PBEsol run on Mn3FeBC3 [Pm] finished: unit-cell volume = 65.35 Å³, number of atoms in the cell = 8
HSE06 run on VCr [Imma] finished: unit-cell volume (8 atoms) = 95.91 Å³, volume per atom = 11.99 Å³
PBEsol run on Y4SbS3 [I4/mmm] finished: unit-cell volume (Z = 2) = 361.8 Å³
PBE run on Mg2Si [Fm-3m] finished: unit-cell volume (12 atoms) = 258.2 Å³